Simulation summary

[r²SCAN] Ruddlesden–Popper SrNd2Al2O7 (remark: 4f levels left out): energy above hull = 0.0 meV/atom, density = 6.42 g/cm³